Simulation summary

With rMS-RPBEl, we obtain for hexagonal LuHfN [P6̄m2] a volume of the conventional unit cell (6 atoms) of 99.88 Å³ and a volume per atom of 16.65 Å³.
With DFT-r2SCAN, we obtain for trigonal Mg₃Ti₅C₂O₄ [P3m1] a volume of the conventional unit cell (14 atoms) of 153.0 Å³.
Calculations on cubic CaLi₂In [Fm3̄m] with r2SCAN-L yield a volume of the conventional unit cell of 347.7 Å³ and a number of atoms in the cell of 16.
With AM05, we obtain for hexagonal Hf₆SnBi₂ [P6̄2m] a volume of the conventional unit cell of 200.1 Å³ and a number of formula units Z of 1.
With DFT-r2SCAN, we obtain for monoclinic WAlO₄ [C2/m] a volume of the conventional unit cell of 238.4 Å³ and a number of formula units Z of 4.
With WC, we obtain for Li3BiS4 [I-42m] a volume of the conventional unit cell of 357.8 Å³, a number of atoms in the cell of 16 and a volume per atom of 22.36 Å³.
Calculations on orthorhombic LuBiF₆ [Pmn2₁] with DFT-r2SCAN yield a volume of the conventional unit cell of 207.2 Å³ and a number of atoms in the cell of 16.
Calculations on C2GeSi9 [P3m1] with DFT-HSE06 yield a volume of the conventional unit cell of 203.0 Å³ and a number of atoms in the cell of 12.
Calculations on hexagonal gallium arsenide [P6₃/mmc] with DFT-r2SCAN yield a volume of the conventional unit cell of 76.61 Å³, a number of formula units Z of 2 and a volume per atom of 19.15 Å³.
With PET-OMat-S (machine-learned potential), we obtain for Ti15Ru [Pm-3m] a volume of the conventional unit cell of 272.2 Å³ and a number of formula units Z of 1.
With r2SCAN+U, we obtain for UO2Cl2 [Pnma] a volume of the conventional unit cell of 433.0 Å³, a number of formula units Z of 4 and a volume per atom of 21.65 Å³.
With DFT-HSE06, we obtain for hexagonal lanthanum scandate [P6̄m2] a volume of the conventional unit cell of 92.61 Å³ and a number of formula units Z of 1.